DFT results

AMSET without the carriers' screening of phonons (r2SCAN's bands fitted to HSE06's, with spin-orbit coupling) run on wurtzite-stannite Cu2ZnGeS4 [Pmn21] finished: μh (AMSET, 300 K) = 68 cm² V⁻¹ s⁻¹, AMSET-predicted Seebeck coefficient α at nh = 10¹⁹ cm⁻³ and T = 300 K = 283 μV/K, hole mobility μh at 300 K along the second-highest-mobility axis (AMSET) = 32 cm² V⁻¹ s⁻¹, 1/τ_POP (holes, pure crystal, 300 K) = 31.0 per ps, Fröhlich scattering fraction for holes in the impurity-free crystal at 300 K = 95 %, p-type conductivity at p = 10¹⁹ cm⁻³ and 300 K (AMSET) = 47 S/cm